Simulation summary

Calculations on Sr₄Zr₃PbO₁₂ (space group #229) with BEEF-vdW yield an effective mass of electrons of 0.37 m0. Calculations on KAg₂CuCl₆ (space group #1) with r2SCAN+U+rVV10 yield a nearest-neighbour Cu–Cl distance of 2.24 Å, a nearest-neighbour Ag–Cl distance of 2.46 Å and a nearest-neighbour K–Cl distance of 3.03 Å. With r2SCAN+U+rVV10, we obtain for FeOBr (space group P3m1) an incompressibility of 54 GPa. With r2SCAN+D3(BJ)-ATM, we obtain for PoTeCl2 (space group C2/m) (remark: doubtful) an effective mass of electrons of 0.22 m0. With r2SCAN with HSE06 band edges, we obtain for interstitial O in RbNbO3 (space group P4mm) (in the growth that favours it most) (remark: further charges may be stable) a defect formation energy of the 0 charge state for EF at the valence band edge of 2.11 eV and a defect formation energy of the -2 charge state for EF at the valence band edge of 5.80 eV. Calculations on LiMn₄Ir₂Pt₄Cu (space group #123) (double counting: fixed, kelvin: 600) with r2SCAN+DMFT at 600 K with a fixed double counting yield a percentage of magnetic-ion-derived states at the poorer edge of the DMFT gap Eg, reported as 0 if Eg is zero or set by a wide band of 0.00 %. With HSE06 + SOC, we obtain for hexagonal diplatinum silicide an intrinsic a-axis conductivity normalised by the relaxation time τ at 300 K of 240 ×10¹⁸ per Ω m s, an intrinsic a-axis conductivity normalised by the relaxation time τ at 600 K of 240 ×10¹⁸ per Ω m s, an intrinsic a-axis conductivity normalised by the relaxation time τ at 900 K of 250 ×10¹⁸ per Ω m s, an undoped electrical conductivity over relaxation time along the c axis at 300 K of 390 ×10¹⁸ per Ω m s, an undoped electrical conductivity over relaxation time along the c axis at 600 K of 380 ×10¹⁸ per Ω m s and an undoped electrical conductivity over relaxation time along the c axis at 900 K of 380 ×10¹⁸ per Ω m s. With r2SCAN with HSE06 band edges, we obtain for Dy on Cu's site in CuZn2AlS4 (space group I-42m) (in the growth that favours it most) (remark: further charges may be stable) a defect formation energy of the +1 charge state for EF at the valence band edge of 2.14 eV and a defect formation energy of the -1 charge state for EF at the valence band edge of 7.43 eV.